formula, symmetry, functional, E_f [eV/atom]
C₉H₁₄N₃O₁₀S₃Tb, "P1̄, no. 2", r2SCAN+rVV10, -0.81
Ba₃S₄I₂, "C2/m, no. 12", r2SCAN+rVV10, -1.78